Calculated properties

| Formula | Theory | Rms displacement at 298 K (Pr, c) [Å] | Rms displacement at 298 K (Pr, perpendicular to c) [Å] | Rms displacement at 298 K (Cu, c) [Å] | Rms displacement at 298 K (Cu, perpendicular to c) [Å] | Rms displacement at 298 K (O, c) [Å] | Rms displacement at 298 K (O, perpendicular to c) [Å] |
|---|---|---|---|---|---|---|---|
| T′-phase Pr₂CuO₄ | r2SCAN | 0.071 | 0.067 | 0.080 | 0.062 | 0.096 | 0.076 |